We ran r2SCAN on La2CoPtGe4 (space group Amm2, no. 38) and found that its V_zz at the Co nucleus is -1.59 ×10²¹ V/m², its Co quadrupolar coupling constant C_Q (absolute value) is 16.1 MHz and its highest-frequency Co NQR line is 3.44 MHz.
When Ta2FePtSn2 (space group I-42d, no. 122) is calculated with r2SCAN, the V_zz at the Sn nucleus is -4.86 ×10²¹ V/m² and the η of the EFG at Sn is 0.93.
When NbPt2Se3 (space group P2_1/m, no. 11) is calculated with r²SCAN+rVV10, the V_zz at the Nb nucleus is -7.77 ×10²¹ V/m², the η of the EFG at Nb is 0.25, the Nb quadrupolar coupling constant C_Q (absolute value) is 60.2 MHz and the highest-frequency Nb NQR line is 9.97 MHz.
When Y3NiAl3Si2 (space group P-62m, no. 189) is calculated with r2SCAN, the V_zz at the Al nucleus is -1.53 ×10²¹ V/m², the η of the EFG at Al is 0.16, the Al quadrupolar coupling constant C_Q (absolute value) is 5.42 MHz, the highest-frequency Al NQR line is 1.62 MHz, the V_zz at the Si nucleus is -3.85 ×10²¹ V/m² and the η of the EFG at Si is 0.00.
When tetragonal BaC2 (space group I4/mmm, no. 139) is calculated with r2SCAN, the V_zz at the Ba nucleus is -7.37 ×10²¹ V/m², the η of the EFG at Ba is 0.00, the Ba quadrupolar coupling constant C_Q (absolute value) is 42.1 MHz, the highest-frequency Ba NQR line is 21.0 MHz, the V_zz at the C nucleus is -7.06 ×10²¹ V/m² and the η of the EFG at C is 0.00.
When Rb3Ag2MgBr9 (space group P-3m1) is calculated with r²SCAN+rVV10, the V_zz at the Ag nucleus is -0.42 ×10²¹ V/m², the η of the EFG at Ag is 0.00, the V_zz at the Mg nucleus is -0.09 ×10²¹ V/m², the η of the EFG at Mg is 0.00, the Mg quadrupolar coupling constant C_Q (absolute value) is 0.409 MHz and the highest-frequency Mg NQR line is 0.123 MHz.
When Ca3Rh3Zn (space group Cmcm, no. 63) is calculated with r2SCAN, the V_zz at the Zn nucleus is 8.92 ×10²¹ V/m², the η of the EFG at Zn is 0.80, the Zn quadrupolar coupling constant C_Q (absolute value) is 26.3 MHz and the highest-frequency Zn NQR line is 7.19 MHz.
When Bi2MgRuO6 (space group P2_1/c, no. 14) is calculated with r2SCAN, the V_zz at the Bi nucleus is -23.2 ×10²¹ V/m², the η of the EFG at Bi is 0.29, the Bi quadrupolar coupling constant C_Q (absolute value) is 236 MHz, the highest-frequency Bi NQR line is 39.1 MHz, the V_zz at the Mg nucleus is 0.99 ×10²¹ V/m² and the η of the EFG at Mg is 0.56.
When Ca2SiS4 (space group P2_1, no. 4) is calculated with r2SCAN, the V_zz at the Si nucleus is -0.58 ×10²¹ V/m² and the η of the EFG at Si is 0.62.
When FeRhIrPd (space group P4mm) is calculated with r2SCAN, the V_zz at the Fe nucleus is -1.42 ×10²¹ V/m², the η of the EFG at Fe is 0.00, the V_zz at the Rh nucleus is -0.52 ×10²¹ V/m², the η of the EFG at Rh is 0.00, the V_zz at the Pd nucleus is 3.58 ×10²¹ V/m² and the η of the EFG at Pd is 0.00.
We ran r2SCAN on ZrFe4Au (space group F-43m, no. 216) and found that its V_zz at the Zr nucleus is 0.00 ×10²¹ V/m², its V_zz at the Fe nucleus is -6.51 ×10²¹ V/m², its η of the EFG at Fe is 0.00 and its V_zz at the Au nucleus is 0.00 ×10²¹ V/m².
We ran r2SCAN on La3Mg2Ag3In (space group Amm2, no. 38) and found that its V_zz at the Mg nucleus is 0.27 ×10²¹ V/m², its η of the EFG at Mg is 0.62, its Mg quadrupolar coupling constant C_Q (absolute value) is 1.32 MHz, its highest-frequency Mg NQR line is 0.371 MHz, its V_zz at the In nucleus is 4.83 ×10²¹ V/m² and its η of the EFG at In is 0.21.
We ran r2SCAN on SrMg3Cu (space group Pm-3m, no. 221) and found that its V_zz at the Sr nucleus is 0.00 ×10²¹ V/m² and its V_zz at the Cu nucleus is 0.00 ×10²¹ V/m².
We ran r2SCAN on Ca2RuF8 (space group C2/m, no. 12) and found that its V_zz at the Ca nucleus is 1.84 ×10²¹ V/m², its η of the EFG at Ca is 0.36, its Ca quadrupolar coupling constant C_Q (absolute value) is 1.82 MHz, its highest-frequency Ca NQR line is 0.384 MHz, its V_zz at the Ru nucleus is 15.6 ×10²¹ V/m² and its η of the EFG at Ru is 0.06.
When Ca4Pu3RuN8 (space group R-3m, no. 166) is calculated with r2SCAN, the V_zz at the Ru nucleus is -7.81 ×10²¹ V/m², the η of the EFG at Ru is 0.00, the Ru quadrupolar coupling constant C_Q (absolute value) is 86.9 MHz and the highest-frequency Ru NQR line is 26.1 MHz.
When MgZr3Al (space group Cmcm, no. 63) is calculated with r2SCAN, the V_zz at the Mg nucleus is -1.43 ×10²¹ V/m², the η of the EFG at Mg is 0.94, the Mg quadrupolar coupling constant C_Q (absolute value) is 6.86 MHz, the highest-frequency Mg NQR line is 1.83 MHz, the V_zz at the Al nucleus is 1.28 ×10²¹ V/m² and the η of the EFG at Al is 0.77.
When YFeNi4 (space group Cmmm, no. 65) is calculated with r2SCAN, the V_zz at the Y nucleus is 6.73 ×10²¹ V/m², the η of the EFG at Y is 0.28, the V_zz at the Fe nucleus is 5.65 ×10²¹ V/m² and the η of the EFG at Fe is 0.61.
When RbMnBr3 (space group P6_3/mmc, no. 194) is calculated with r²SCAN+U+rVV10, the V_zz at the Rb nucleus is 1.37 ×10²¹ V/m², the η of the EFG at Rb is 0.00, the Rb quadrupolar coupling constant C_Q (absolute value) is 4.41 MHz, the highest-frequency Rb NQR line is 2.20 MHz, the V_zz at the Mn nucleus is -0.28 ×10²¹ V/m² and the η of the EFG at Mn is 0.03.
When Sc4RuRh3 (space group Pmmm) is calculated with r2SCAN, the V_zz at the Ru nucleus is -3.85 ×10²¹ V/m², the η of the EFG at Ru is 0.34, the Ru quadrupolar coupling constant C_Q (absolute value) is 42.8 MHz and the highest-frequency Ru NQR line is 12.6 MHz.
We ran r2SCAN on Hf2ZrPd4Sb4 (space group Pm, no. 6) and found that its V_zz at the Zr nucleus is -2.30 ×10²¹ V/m², its η of the EFG at Zr is 0.75, its Zr quadrupolar coupling constant C_Q (absolute value) is 9.80 MHz and its highest-frequency Zr NQR line is 2.70 MHz.
We ran r²SCAN+U on CsU2O6 (space group Imma, no. 74) and found that its V_zz at the Cs nucleus is 0.122 ×10²¹ V/m², its η of the EFG at Cs is 0.35, its Cs quadrupolar coupling constant C_Q (absolute value) is 0.010 MHz and its highest-frequency Cs NQR line is 0.002 MHz.
When TaSbSe4 (space group C2/m) is calculated with r²SCAN+rVV10, the V_zz at the Ta nucleus is -15.5 ×10²¹ V/m², the η of the EFG at Ta is 0.68, the Ta quadrupolar coupling constant C_Q (absolute value) is 1184 MHz, the highest-frequency Ta NQR line is 241 MHz, the V_zz at the Sb nucleus is 5.46 ×10²¹ V/m² and the η of the EFG at Sb is 0.17.
When WMoFeB2 (space group Imm2, no. 44) is calculated with r2SCAN, the V_zz at the Fe nucleus is 2.40 ×10²¹ V/m², the η of the EFG at Fe is 0.42, the V_zz at the B nucleus is -0.32 ×10²¹ V/m², the η of the EFG at B is 0.63, the B quadrupolar coupling constant C_Q (absolute value) is 0.315 MHz and the highest-frequency B NQR line is 0.168 MHz.
We ran r2SCAN on MgFeRuP2 (space group I-4m2) and found that its V_zz at the Ru nucleus is 1.69 ×10²¹ V/m², its η of the EFG at Ru is 0.86, its Ru quadrupolar coupling constant C_Q (absolute value) is 18.8 MHz, its highest-frequency Ru NQR line is 5.07 MHz, its V_zz at the P nucleus is 2.35 ×10²¹ V/m² and its η of the EFG at P is 0.22.